1. Na2CuAs [Cmcm, No. 63], neutral copper vacancy defect, 32-atom cell: DFT-r2SCAN mean outward relaxation of the nearest neighbours around the defect 0.053 Å, max. displacement of host atoms 0.110 Å
2. Pu3Si2 [P21/c, No. 14]: DFT-r2SCAN Pu 6d contribution to N(EF) in states per eV per Pu atom 0.27, Pu 5f contribution to N(EF) in states per eV per Pu atom 1.40, Si 3p contribution to N(EF) in states per eV per Si atom 0.11
3. vacancy-ordered double perovskite Cs2RhCl6: r2SCAN+rVV10 mean atomic volume 28.6 Å³ per atom
4. NiIrVS4 [Imma, No. 74]: r2SCAN with spin–orbit coupling magnetocrystalline anisotropy K 1.83 MJ/m³, magnetic anisotropy energy (MAE) 0.67 meV per magnetic atom
5. Ni6RhZn [P4/mmm, No. 123]: DFT-r2SCAN reflectivity for light of wavelength 450 nm 65 %, reflectivity for light of wavelength 550 nm 69 %, reflectivity for light of wavelength 633 nm 70 %, reflectivity for light of wavelength 650 nm 70 %
6. Ni2SiO4 [Pnma, No. 62], nickel vacancy (Vac_Ni) diffusion, ion charge: 2, path: the easiest: r2SCAN+U on a learned potential's paths migration energy 1.02 eV
7. orthorhombic dicesium trisulfide (010)/chalcopyrite CaGeN2(001) heterojunction: r2SCAN+rVV10 with HSE06 band edges valence band offset of Cs2S3 with respect to CaGeN2 -0.19 eV, conduction band offset of Cs2S3 with respect to CaGeN2 -1.78 eV
8. HfAgAu4 [C2/m]: DFT-r2SCAN density of states at the Fermi level 0.48 per eV per atom
9. aluminum magnesium oxide glass (Mg/(Al+Mg) = 0.09): r2SCAN+rVV10 (remark: a learned potential made the glass) average Born dynamical charge of aluminum 2.74 e, average Born dynamical charge of magnesium 2.02 e, average Born dynamical charge of oxygen -1.84 e
10. Sr3LaMn2Ti2O12 [R-3m]: r2SCAN+U elastic tensor component C11 334 GPa, elastic tensor component C12 106 GPa, elastic tensor component C13 105 GPa, elastic tensor component C33 349 GPa, elastic tensor component C44 112 GPa, elastic tensor component C14 -3.5 GPa
11. Tl5Ce2Br12 [C2/m, No. 12]: r2SCAN+U modulus of the Ce atomic spin moment with SO coupling 0.99 μ_B, net spin moment μS from a spin-orbit calculation 0.99 μB per formula unit
12. Mn3Ta2O8 [I41/a, No. 88]: revPBE computed minimum direct band gap 1.72 eV